First-principles data

CdMgS4Si (space group I-4, #82); HSEsol; total magnetic moment per formula unit: 0.00 μB
N3O9Yb (space group P2_1/c, #14); r²SCAN+rVV10; total magnetic moment per formula unit: 0.00 μB
O8TeZr3 (space group Pc, #7); r²SCAN; total magnetic moment per formula unit: 0.00 μB
CaO4Pd3 (space group Pm-3n, #223); r²SCAN; total magnetic moment per formula unit: 0.00 μB